DFT results

Co₇Pt₃ in C2/m, No. 12 was studied in DFT (r2SCAN), where its logarithmic volume derivative of the magnetic moment equals 0.34 and its K equals 212 GPa.
Nb₆CoRu in Pm3̄, No. 200 was studied in DFT (r2SCAN), where its logarithmic volume derivative of the magnetic moment equals 1.96 and its K equals 202 GPa.
La₃AuGe₃ in Imm2, No. 44 was studied in DFT (r2SCAN), where its logarithmic volume derivative of the magnetic moment equals -0.34 and its K equals 71.5 GPa.
Nb₆VRh in I4/mmm, No. 139 was studied in DFT (r2SCAN), where its logarithmic volume derivative of the magnetic moment equals 16.0 and its K equals 177 GPa.
Sc₂HfZn₃ in P4/mmm, No. 123 was studied in DFT (r2SCAN), where its logarithmic volume derivative of the magnetic moment equals 0.00 and its K equals 94.1 GPa.
Within DFT (r2SCAN), Fe5B2 in Cmmm is found to have a logarithmic volume derivative of the magnetic moment of 0.69 and a K of 206 GPa.
Within DFT (r2SCAN), ScSe in P6₃/mmc, No. 194 is found to have a logarithmic volume derivative of the magnetic moment of 1.91 and a K of 82.8 GPa.
Within r2SCAN+U, Ce₂SiO₄Se in Pbcm, No. 57 is found to have a logarithmic volume derivative of the magnetic moment of 0.06 and a K of 105 GPa.
Within r2SCAN+U, Mn2(PO4)3 in R-3 is found to have a logarithmic volume derivative of the magnetic moment of 0.18 and a K of 74.5 GPa.
Within DFT (r2SCAN), Ba₇Ru₄O₁₅Br₂ in R3̄m, No. 166 is found to have a logarithmic volume derivative of the magnetic moment of 0.22 and a K of 62.8 GPa.
Within r2SCAN+U, Ca₂FeTeO₆ in P1̄, No. 2 is found to have a logarithmic volume derivative of the magnetic moment of 0.04 and a K of 134 GPa.
Y3MnFe8 in R3m was studied in DFT (r2SCAN), where its logarithmic volume derivative of the magnetic moment equals 0.77 and its K equals 93.3 GPa.
Within r2SCAN+rVV10, Sr3Rh4Bi4 in I-43m is found to have a logarithmic volume derivative of the magnetic moment of 0.30 and a K of 80.1 GPa.
Co₅Zn₄ in I4/mmm, No. 139 was studied in DFT (r2SCAN), where its logarithmic volume derivative of the magnetic moment equals 0.54 and its K equals 147 GPa.
Within DFT (r2SCAN), Sc₃TiAl₈ in R3m, No. 160 is found to have a logarithmic volume derivative of the magnetic moment of 17.5 and a K of 98.3 GPa.
Sm₂Tl in Pmmn, No. 59 was studied in DFT (r2SCAN) (remark: 4f moments left out), where its logarithmic volume derivative of the magnetic moment equals 0.23 and its K equals 52.7 GPa.
Ti6RhGe2 in P-62m was studied in DFT (r2SCAN), where its logarithmic volume derivative of the magnetic moment equals 3.68 and its K equals 135 GPa.
Hf₆MnSb₂ in P6̄2m, No. 189 was studied in DFT (r2SCAN), where its logarithmic volume derivative of the magnetic moment equals 1.97 and its K equals 116 GPa.
La₃Fe₂N₆ in I4/mmm, No. 139 was studied in DFT (r2SCAN), where its logarithmic volume derivative of the magnetic moment equals 0.96 and its K equals 151 GPa.
Dy₃Al₂ in P4₂/mnm, No. 136 was studied in DFT (r2SCAN) (remark: 4f moments left out), where its logarithmic volume derivative of the magnetic moment equals 0.32 and its K equals 62.8 GPa.
Within DFT (r2SCAN), PrScSi in I4/mmm, No. 139 (remark: 4f moments left out) is found to have a logarithmic volume derivative of the magnetic moment of 0.13 and a K of 70.1 GPa.
Within DFT (r2SCAN), V₂CuAu in P4mm, No. 99 is found to have a logarithmic volume derivative of the magnetic moment of 2.29 and a K of 144 GPa.
NbVPd₄ in C2/m, No. 12 was studied in DFT (r2SCAN), where its logarithmic volume derivative of the magnetic moment equals 2.74 and its K equals 185 GPa.
Tm₂Co₂Al in Immm, No. 71 was studied in DFT (r2SCAN) (remark: 4f moments left out), where its logarithmic volume derivative of the magnetic moment equals 3.57 and its K equals 91.0 GPa.